Simulation summary

With DFT (PBEsol), we obtain for VSe2 [Imma] (remark: another spin order may be lower) a total magnetic moment of 1.00 μB/formula unit.
With r²SCAN+rVV10, we obtain for K₂AgU₃Se₈ [No. 8] a net magnetic moment of 5.00 μB per formula unit.
With DFT (r2SCAN), we obtain for Ta₃Os₉Si₃B₂ [No. 189] a total magnetic moment of 0.00 μB/formula unit.
Calculations on CrAgAu₆ [No. 123] with DFT (r2SCAN) yield a magnetic moment per formula unit of 4.52 μB.